Sr2InNbO6 [P21/c]; r2SCAN; energy above the hull (EAH) 0.0 meV per atom; cohesive energy per atom 5.85 eV per atom; mass per unit volume 5.92 g cm⁻³
MgSb [Pbca]; r2SCAN+rVV10; energy above the hull (EAH) 44 meV per atom; cohesive energy per atom 2.67 eV per atom; mass per unit volume 4.29 g cm⁻³; spin-orbit-corrected formation energy per atom -0.366 eV per atom
CsHS6 [P-1]; r2SCAN+rVV10; energy above the hull (EAH) 0.0 meV per atom; cohesive energy per atom 3.08 eV per atom; mass per unit volume 2.77 g cm⁻³
4H-germanium [P6_3/mmc]; r2SCAN; energy above the hull (EAH) 8 meV per atom; cohesive energy per atom 3.87 eV per atom; mass per unit volume 5.29 g cm⁻³; vs expt.: Ge (Fd-3m): cohesive energy 376.6 kJ/mol (enthalpy of atomization); Ge (fcc, Fd-3m): density 5.32 g/cm³ (293 K)
C11H18N4O2S2 [P-1]; r2SCAN+rVV10; energy above the hull (EAH) 284 meV per atom; cohesive energy per atom 4.36 eV per atom; mass per unit volume 1.55 g cm⁻³
Tl2AuTaS4 [Fddd]; r2SCAN+rVV10; energy above the hull (EAH) 64 meV per atom; cohesive energy per atom 4.31 eV per atom; mass per unit volume 7.21 g cm⁻³; spin-orbit-corrected formation energy per atom -0.616 eV per atom
TlMnAuCl6 [C2]; r2SCAN+U+rVV10; energy above the hull (EAH) 86 meV per atom; mass per unit volume 4.35 g cm⁻³; spin-orbit-corrected formation energy per atom -0.924 eV per atom
Li3CePu2Se6 [C2/m]; r2SCAN; energy above the hull (EAH) 0.0 meV per atom; cohesive energy per atom 4.35 eV per atom; mass per unit volume 6.26 g cm⁻³; spin-orbit-corrected formation energy per atom -1.803 eV per atom
paraelectric lithium metatantalate; r2SCAN; energy above the hull (EAH) 17 meV per atom; cohesive energy per atom 6.54 eV per atom; mass per unit volume 7.39 g cm⁻³; spin-orbit-corrected formation energy per atom -2.926 eV per atom; vs expt.: LiTaO3 (3m, R3c): density 7.45 g/cm³ (single crystal); LiTaO3 (hexagonal, R3c): formation enthalpy -1419.2 kJ/mol (298 K)
CsMnRhCl6 [P312]; r2SCAN+U+rVV10; energy above the hull (EAH) 50 meV per atom; mass per unit volume 3.11 g cm⁻³
CsCoCl3·2H2O [Pcca]; r2SCAN+U; energy above the hull (EAH) 0.0 meV per atom; mass per unit volume 3.04 g cm⁻³
K2Cu2TiTe4 [C222]; r2SCAN+rVV10; energy above the hull (EAH) 0.0 meV per atom; cohesive energy per atom 3.60 eV per atom; mass per unit volume 4.91 g cm⁻³; spin-orbit-corrected formation energy per atom -0.811 eV per atom
monoclinic AgAsS2; r2SCAN; energy above the hull (EAH) 11 meV per atom; cohesive energy per atom 3.08 eV per atom; mass per unit volume 4.78 g cm⁻³; vs expt.: density 4.88 g/cm³ (smithite)
NaGaCl3 [P2_1/c]; r2SCAN+rVV10; energy above the hull (EAH) 17 meV per atom; cohesive energy per atom 3.26 eV per atom; mass per unit volume 2.53 g cm⁻³
Li3PmY2S6 [C2/m]; r2SCAN (remark: 4f levels left out); energy above the hull (EAH) 3 meV per atom; mass per unit volume 3.55 g cm⁻³
CrSnO(BO3) [Pnma]; r2SCAN+U; energy above the hull (EAH) 0.0 meV per atom; mass per unit volume 4.86 g cm⁻³; spin-orbit-corrected formation energy per atom -2.251 eV per atom
Ca2CrNbO6 [P2_1/c]; r2SCAN+U; energy above the hull (EAH) 0.0 meV per atom; mass per unit volume 4.65 g cm⁻³
V2O5 [Pbam]; r2SCAN; energy above the hull (EAH) 62 meV per atom; cohesive energy per atom 5.78 eV per atom; mass per unit volume 3.16 g cm⁻³; vs expt.: V2O5 (Pmmn): cohesive energy 5.56 eV per atom; V2O5 (rhombic, Pmmn): density 3.357 g/cm³ (291 K)
wurtz-stannite Li2CdSnS4; r2SCAN; energy above the hull (EAH) 0.0 meV per atom; cohesive energy per atom 3.43 eV per atom; mass per unit volume 3.39 g cm⁻³; spin-orbit-corrected formation energy per atom -1.013 eV per atom
CuMn(PO4)2 [P2_1/m]; r2SCAN; energy above the hull (EAH) 48 meV per atom; cohesive energy per atom 5.01 eV per atom; mass per unit volume 3.99 g cm⁻³
AgInO(SeO4) [C2/c]; r2SCAN; energy above the hull (EAH) 47 meV per atom; cohesive energy per atom 3.69 eV per atom; mass per unit volume 5.63 g cm⁻³
K3PuO4(OH)2·2H2O [P2_1/c]; r2SCAN+U; energy above the hull (EAH) 18 meV per atom; mass per unit volume 3.79 g cm⁻³
C10H10BrO5P [P-1]; r2SCAN+rVV10; energy above the hull (EAH) 172 meV per atom; cohesive energy per atom 4.95 eV per atom; mass per unit volume 1.99 g cm⁻³
C7H7N5O3 [P-1]; r2SCAN+rVV10; energy above the hull (EAH) 154 meV per atom; cohesive energy per atom 5.02 eV per atom; mass per unit volume 1.92 g cm⁻³